First-principles data

According to r2SCAN, LiMnCuGe2 (P4/nmm) has a conventional cell volume of 167.8 Å³ and a number of formula units Z of 2. At the PBEsol level, Ni2In5Au3Ag2 (#44) shows a conventional cell volume of 426.3 Å³ and a number of formula units Z of 2. According to r2SCAN, ilmenite ZnSnO3 has a conventional cell volume (hexagonal axes) of 341.9 Å³, a number of formula units Z of 6 and a volume per atom of 11.40 Å³. At the r2SCAN level, InGa5AsP5 (P3m1) shows a conventional cell volume of 257.9 Å³ and a number of atoms in the cell of 12. According to r2SCAN, BaHOCl (#186) has a conventional cell volume of 175.5 Å³ and a number of formula units Z of 2. At the SG4 level, CaYSe2 (#123) shows a conventional cell volume (4 atoms) of 94.98 Å³. According to r2SCAN, Ta2WCo (Fm-3m) has a conventional cell volume of 252.1 Å³, a number of atoms in the cell of 16 and a volume per atom of 15.76 Å³. At the OFR2 level, SrAuAl6 (#123) shows a conventional cell volume of 161.4 Å³, a number of formula units Z of 1 and a volume per atom of 20.18 Å³. At the vdW-DF3-opt2 level, La2SbI2 (#164) shows a conventional cell volume of 192.8 Å³, a number of formula units Z of 1 and a volume per atom of 38.55 Å³. At the r2SCAN level, La8Ir24Al15Sn (#35) shows a conventional cell volume of 1697 Å³, a number of formula units Z of 2 and a volume per atom of 17.68 Å³. At the PBEsol level, Mg3Hg2STe4 (#8) shows a conventional cell volume (20 atoms) of 631.8 Å³. At the optB86b-vdW level, KBiTe (P-3m1) shows a conventional cell volume of 532.0 Å³ and a number of formula units Z of 4. According to PBE+D3(BJ), NiNb2S5 (Cmcm) has a conventional cell volume (32 atoms) of 598.5 Å³. According to r2SCAN+D4, SnF4 (#139) has a conventional cell volume of 128.7 Å³ and a number of formula units Z of 2. According to LDA, SrAgCuSi2 (#119) has a conventional cell volume of 177.9 Å³, a number of atoms in the cell of 10 and a volume per atom of 17.79 Å³. According to HSE06, AuAg4In (#10) has a conventional cell volume of 109.9 Å³ and a number of atoms in the cell of 6.